formula	method	remark	result
Fm-3m CoSi2(111) on R-3m Bi2Te2Se(0001)	r²SCAN+rVV10	this method failed a lab check: work of separation	work of separation 0.473 J/m²
Fm-3m Ca(111) on R-3m PdCoO2(01-12)	r²SCAN+rVV10	-	work of separation 2.66 J/m²; closest atomic contact across the interface 2.12 Å; contact potential difference Φ(Ca) − Φ(PdCoO₂) -1.84 eV
rhombohedral Te₄O₉ (0001) covered by L12 NbRh₃ (111)	r²SCAN+rVV10	this method failed a lab check: work of separation	work of separation 1.73 J/m²
tetragonal SnO₂ (100) covered by hexagonal Si₃N₄ (112̄0)	r²SCAN+rVV10	-	work of separation 2.02 J/m²; closest atomic contact across the interface 1.59 Å; interfacial dipole -0.01 eV
ζ-Fe2N-structured V₂C (110)/Mo (110) interface	r²SCAN+rVV10	-	work of separation 4.65 J/m²; Wad (capped at 2γ_metal) 4.65 J/m²; angle of contact 67.6 deg; equilibrium interfacial distance d0 1.82 Å
rhombohedral ZnTiO₃ (101̄4) covered by face-centered cubic Pd (111)	r²SCAN+rVV10	this method failed a lab check: work of separation	work of separation 1.36 J/m²
orthorhombic GdAlO₃ (100) covered by orthorhombic perovskite NaMgF₃ (001), coincidence cell 2	r²SCAN+rVV10	-	work of separation 2.35 J/m²; closest atomic contact across the interface 1.98 Å; interfacial dipole -0.548 eV
trigonal Pd₃P₂S₈ (0001) covered by 4H-CdBr₂ (0001) [4H polytype]	r²SCAN+rVV10	-	work of separation 0.0922 J/m²; closest atomic contact across the interface 3.77 Å; interfacial dipole 0.00354 eV
face-centered cubic Rh (100) covered by hexagonal NiSb (101̄0)	r²SCAN+rVV10	-	work of separation 2.88 J/m²; closest atomic contact across the interface 2.38 Å; contact potential difference Φ(NiSb) − Φ(Rh) -0.47 eV
cubic YMg (111) covered by cubic Ir (111)	r²SCAN+rVV10	-	work of separation 4.23 J/m²; closest atomic contact across the interface 2.72 Å; contact potential difference Φ(Ir) − Φ(YMg) 2.86 eV
hexagonal Ti₂AlC (0001) covered by hexagonal NiAs (101̄1)	r²SCAN+rVV10	-	work of separation 4.48 J/m²; closest atomic contact across the interface 2.46 Å; contact potential difference Φ(NiAs) − Φ(Ti₂AlC) 0.23 eV
orthorhombic Na₂S₅ (011) covered by A15 Nb₃Au (110), coincidence cell 2	r²SCAN+rVV10	this method failed a lab check: work of separation	work of separation 3.86 J/m²
Pm-3m TiIr3(110) on Pm-3m TaIr3(110), fit 3	r²SCAN+rVV10	-	work of separation 7.66 J/m²; closest atomic contact across the interface 2.69 Å; contact potential difference Φ(TiIr₃) − Φ(TaIr₃) 0.692 eV
4H SiC(10-10) on Ibam SiSe2(100)	r²SCAN+rVV10	-	work of separation 0.58 J/m²; closest atomic contact across the interface 1.98 Å; interfacial dipole -0.30 eV
cuprite Cu₂O (111) covered by trigonal MgO₂H₂ (0001)	r²SCAN+rVV10	-	work of separation 0.70 J/m²; closest atomic contact across the interface 1.80 Å; interfacial dipole -3.29 eV
R-3m GeSb2Te4(0001) on P63/mmc WS2(0001), fit 2	r²SCAN+rVV10	-	work of separation 0.273 J/m²; closest atomic contact across the interface 3.54 Å; interfacial dipole -0.0797 eV
Sn(100) on Mo2N(100) (anti-anatase structure)	r²SCAN+rVV10	-	work of separation 2.10 J/m²; angle of contact 0 deg; equilibrium interfacial distance d0 2.39 Å
zircon-structured YVO₄ (100)/Re (0001) interface	r²SCAN+rVV10	this method failed a lab check: a work of adhesion's change between two substrates	work of separation 1.00 J/m²; Wad (capped at 2γ_metal) 1.00 J/m²; angle of contact 133 deg
half-Heusler HoNiSb (110) covered by monoclinic CuAl (112̄)	r²SCAN+rVV10	this method failed a lab check: work of separation	work of separation 2.32 J/m²
hexagonal MoSe₂ (0001) covered by cubic CsF (100)	r²SCAN+rVV10	-	work of separation 0.247 J/m²; closest atomic contact across the interface 3.77 Å; interfacial dipole -0.137 eV
tetragonal CoSn₂ (101) covered by orthorhombic ScGe (001)	r²SCAN+rVV10	-	work of separation 1.51 J/m²; closest atomic contact across the interface 2.31 Å; contact potential difference Φ(ScGe) − Φ(CoSn₂) -0.717 eV
cubic InAs (110) covered by orthorhombic SrZrO₃ (001)	r²SCAN+rVV10	-	work of separation 1.20 J/m²; closest atomic contact across the interface 2.18 Å; interfacial dipole -1.64 eV
orthorhombic K₂PtS₂ (001) covered by cubic KBr (100)	r²SCAN+rVV10	-	work of separation 0.317 J/m²; closest atomic contact across the interface 3.18 Å; interfacial dipole 1.38 eV
lithium niobate-structured LiTaO₃ (101̄0)/Au (111) interface	r²SCAN+rVV10	this method failed a lab check: a work of adhesion's change between two substrates	work of separation 0.580 J/m²; Wad (capped at 2γ_metal) 0.581 J/m²; angle of contact 122 deg
rhombohedral Sb₂TeSe₂ (0001) covered by orthorhombic perovskite YScO₃ (110)	r²SCAN+rVV10	-	work of separation 0.35 J/m²; closest atomic contact across the interface 3.11 Å
orthorhombic LaLuO₃ (001) covered by 3C-Ag (100), coincidence cell 4	r²SCAN+rVV10	this method failed a lab check: work of separation	work of separation 1.05 J/m²
hexagonal AlN (101̄0) covered by cubic Mo₃Si (100)	r²SCAN+rVV10	this method failed a lab check: work of separation	work of separation 2.82 J/m²
hexagonal TaSi₂ (0001) covered by orthorhombic RuB₂ (100)	r²SCAN+rVV10	-	work of separation 3.93 J/m²; closest atomic contact across the interface 2.13 Å; contact potential difference Φ(RuB₂) − Φ(TaSi₂) 0.84 eV
cubic SrTiO₃ (100) covered by cubic CsH (100)	r²SCAN+rVV10	-	work of separation 0.531 J/m²; closest atomic contact across the interface 1.84 Å; interfacial dipole -1.34 eV
zircon-type ZrSiO₄ (100) covered by cubic PrH₂ (111)	r²SCAN+rVV10	this method failed a lab check: work of separation	work of separation 1.31 J/m²
Pm-3m RuAl(110) on P-4m2 InGaAs2(100) [zincblende (110)]	r²SCAN+rVV10	this method failed a lab check: work of separation	work of separation 2.28 J/m²
pyrite-type PtAs₂ (100) covered by B1 MgO (100)	r²SCAN+rVV10	-	work of separation 0.44 J/m²; closest atomic contact across the interface 2.97 Å; interfacial dipole -0.36 eV